With r²SCAN, we obtain for strontium hafnate (Cmcm) (+1.5% biaxial strain in the (001) plane) a lowest optical phonon frequency at Γ (imaginary shown as negative) of 46.51 cm^-1, a mean electronic dielectric constant ε$_{∞}$ of 4.025 and a long-wavelength index of refraction (isotropic average) of 2.006.
Calculations on F$_{8}$Sn$_{2}$W (C2/m) with HSE06 yield a maximum absolute site-projected moment within W spheres of 0.93 Bohr magnetons.